Computed values

When CuO (copper monoxide) (P42/mmc, No. 131) (on the lattice of PdO) is calculated with PBEsol+DMFT, the largest lasting moment of a d shell in the paramagnet is 0.868 μB and the largest instantaneous moment of a d shell is 0.951 μB.
We ran PBEsol+DMFT on Co2CuAl (Fmmm, No. 69) and found that its largest lasting moment of a d shell in the paramagnet is 0.809 μB, its largest instantaneous moment of a d shell is 1.537 μB and its mass enhancement of the quasiparticles is 2.518.
When VSe5 (Cmcm, No. 63) is calculated with PBEsol+DMFT, the largest lasting moment of a d shell in the paramagnet is 1.234 μB and the largest instantaneous moment of a d shell is 1.981 μB.
When Co2ZrGe2 (I4/mmm, No. 139) is calculated with PBEsol+DMFT, the largest lasting moment of a d shell in the paramagnet is 0.186 μB, the largest instantaneous moment of a d shell is 1.393 μB and the mass enhancement of the quasiparticles is 1.321.
When V3CoN2 (P63/mmc, No. 194) is calculated with PBEsol+DMFT, the largest lasting moment of a d shell in the paramagnet is 0.450 μB, the largest instantaneous moment of a d shell is 1.825 μB and the mass enhancement of the quasiparticles is 1.589.
When NiPd5 (Cmmm, No. 65) is calculated with PBEsol+DMFT, the largest lasting moment of a d shell in the paramagnet is 0.838 μB and the largest instantaneous moment of a d shell is 1.054 μB.
When a neutral missing Si atom in Cu2MnSiS4 (I-42m, No. 121) (32-atom cell) is calculated with PBEsol+DMFT, the largest lasting moment of a d shell in the paramagnet is 4.742 μB and the largest instantaneous moment of a d shell is 4.771 μB.
When O incorporated on the N sublattice in V4In2CN (P-3m1, No. 164) (1 in 4) is calculated with PBEsol+DMFT, the largest lasting moment of a d shell in the paramagnet is 0.417 μB and the largest instantaneous moment of a d shell is 1.916 μB.
We ran PBEsol+DMFT on InCuTiCl6 (P312, No. 149) (remark: doubtful: the run may have ended in a false, metastable or unconverged electronic or spin state) and found that its largest lasting moment of a d shell in the paramagnet is 0.357 μB and its largest instantaneous moment of a d shell is 1.398 μB.
When Fe2InPb (Imm2, No. 44) is calculated with PBEsol+DMFT, the largest lasting moment of a d shell in the paramagnet is 1.952 μB and the largest instantaneous moment of a d shell is 2.408 μB.
When FeRh2Sn (I4/mmm, No. 139) is calculated with PBEsol+DMFT, the largest lasting moment of a d shell in the paramagnet is 2.859 μB and the largest instantaneous moment of a d shell is 2.990 μB.
We ran PBEsol+DMFT on NbFe2Pd8 (C2/m) and found that its largest lasting moment of a d shell in the paramagnet is 2.842 μB and its largest instantaneous moment of a d shell is 2.965 μB.
We ran PBEsol+DMFT on La2FeAlO6 (I4/m) (-1.5% biaxial strain in the (001) plane) (remark: not the ground state) and found that its largest lasting moment of a d shell in the paramagnet is 4.664 μB and its largest instantaneous moment of a d shell is 4.694 μB.
When TaFeGe (P-62m, No. 189) is calculated with PBEsol+DMFT (remark: doubtful: the result may owe much to the strain of another method's geometry), the largest lasting moment of a d shell in the paramagnet is 0.641 μB and the largest instantaneous moment of a d shell is 1.862 μB.
When CoAu2Al2 (I4/mmm, No. 139) is calculated with PBEsol+DMFT, the largest lasting moment of a d shell in the paramagnet is 1.726 μB and the largest instantaneous moment of a d shell is 1.910 μB.
We ran PBEsol+DMFT on Hf2V3Ag (R-3m) and found that its largest lasting moment of a d shell in the paramagnet is 0.363 μB, its largest instantaneous moment of a d shell is 1.979 μB and its mass enhancement of the quasiparticles is 1.280.
We ran PBEsol+DMFT on Ti3NbAl12 (Im-3m, No. 229) and found that its largest lasting moment of a d shell in the paramagnet is 0.180 μB, its largest instantaneous moment of a d shell is 1.728 μB and its mass enhancement of the quasiparticles is 1.121.
We ran PBEsol+DMFT on Mg2Zr2Mn (I4/mmm, No. 139) (-3% uniaxial strain along [110]) and found that its largest lasting moment of a d shell in the paramagnet is 0.258 μB, its largest instantaneous moment of a d shell is 1.859 μB and its mass enhancement of the quasiparticles is 1.109.
When RuNi4 (010) (Immm, No. 71) (3.5 Å film) is calculated with PBEsol+DMFT, the largest lasting moment of a d shell in the paramagnet is 0.409 μB, the largest instantaneous moment of a d shell is 1.625 μB and the mass enhancement of the quasiparticles is 2.298.
When MnPt2Ni3 (Pmmm) (at 4 GPa) is calculated with PBEsol+DMFT, the largest lasting moment of a d shell in the paramagnet is 3.589 μB and the largest instantaneous moment of a d shell is 3.745 μB.
When TaAuCoCd (I-4m2, No. 119) is calculated with PBEsol+DMFT, the largest lasting moment of a d shell in the paramagnet is 0.871 μB, the largest instantaneous moment of a d shell is 1.551 μB and the mass enhancement of the quasiparticles is 2.542.
When L12 FePd3 (at 5 GPa) is calculated with PBEsol+DMFT, the largest lasting moment of a d shell in the paramagnet is 2.984 μB and the largest instantaneous moment of a d shell is 3.094 μB.
We ran PBEsol+DMFT on Hf3FeIr2 (P4/mmm, No. 123) (+2.4% biaxial strain in the (001) plane, other dimensions held) and found that its largest lasting moment of a d shell in the paramagnet is 1.052 μB, its largest instantaneous moment of a d shell is 1.907 μB and its mass enhancement of the quasiparticles is 2.030.
When RuSn2 (I4/mcm, No. 140) is calculated with PBEsol+DMFT, the largest lasting moment of a d shell in the paramagnet is 0.119 μB, the largest instantaneous moment of a d shell is 1.454 μB and the mass enhancement of the quasiparticles is 1.136.
When CoNi (11-20) (P-6m2, No. 187) (6.1 Å film) is calculated with PBEsol+DMFT, the largest lasting moment of a d shell in the paramagnet is 1.641 μB, the largest instantaneous moment of a d shell is 1.883 μB and the mass enhancement of the quasiparticles is 3.482.
We ran PBEsol+DMFT on the (001) surface of RuBiO4 (P21/c) (3.7 Å film) and found that its largest lasting moment of a d shell in the paramagnet is 0.366 μB, its largest instantaneous moment of a d shell is 1.736 μB and its mass enhancement of the quasiparticles is 1.322.
We ran PBEsol+DMFT on Heusler MnCo2Si (Fm-3m) (+2.4% biaxial strain in the (001) plane) and found that its largest lasting moment of a d shell in the paramagnet is 3.289 μB and its largest instantaneous moment of a d shell is 3.492 μB.
We ran PBEsol+DMFT on Fe3Co4Si (Cmmm) and found that its largest lasting moment of a d shell in the paramagnet is 2.482 μB and its largest instantaneous moment of a d shell is 2.720 μB.
We ran PBEsol+DMFT on La2Co2NiPt (Pmma, No. 51) (Pmma order with 0% unlike pairs) and found that its largest lasting moment of a d shell in the paramagnet is 0.655 μB, its largest instantaneous moment of a d shell is 1.560 μB and its mass enhancement of the quasiparticles is 2.006.
When Sc3FeO6 (R-3) is calculated with PBEsol+DMFT (remark: not the ground state), the largest lasting moment of a d shell in the paramagnet is 4.705 μB and the largest instantaneous moment of a d shell is 4.732 μB.
We ran PBEsol+DMFT on gamma′-tetranickel nitride (-1.6% biaxial strain in the (001) plane) and found that its largest lasting moment of a d shell in the paramagnet is 0.783 μB and its largest instantaneous moment of a d shell is 1.067 μB.
When MnPd3 (P63/mmc, No. 194) is calculated with PBEsol+DMFT, the largest lasting moment of a d shell in the paramagnet is 4.114 μB and the largest instantaneous moment of a d shell is 4.193 μB.